Task: estimate the r²SCAN result for AgNpZrS4 [Imma].
Answer: volume of the conventional unit cell 680.4 Å³ and number of atoms in the cell 28